[GAM] Ga3Hf2N3Zr4 (P1, triclinic): unit cell volume (Z = 1) = 193.4 Å³, volume per atom = 16.12 Å³